Computed values

- Cu₂NiPd (space group P4/mmm, No. 123): r2SCAN partial DOS of Ni 3d states at EF per eV and Ni atom 1.13, partial DOS of Pd 4d states at EF per eV and Pd atom 0.27, partial DOS of Cu 3d states at EF per eV and Cu atom 0.23
- Ni₄Pt₃Rh₂ (space group C2/m, No. 12): r2SCAN partial DOS of Ni 3d states at EF per eV and Ni atom 1.05, partial DOS of Rh 4d states at EF per eV and Rh atom 0.99, partial DOS of Pt 5d states at EF per eV and Pt atom 0.57